DFT results

| Compound | Symmetry | lab value | Theory | Remark | Heat of formation [eV per atom] |
|---|---|---|---|---|---|
| Cr1 O4 Sr1 | #63 | Cr1 O4 Sr1 (monoclinic, P21/c): formation enthalpy = -2.479 eV/atom | r²SCAN | - | -2.5 |
| Mn3 Si1 | #194 | Mn3 Si1 (Fm-3m): formation enthalpy = -137 kJ/mol, or -0.356 eV/atom (298 K) | GGA-PBEsol | not the ground state | -0.3 |